Computed values

titanium niobate (Cm); r²SCAN; calculated VBM–CBM gap 2.50 eV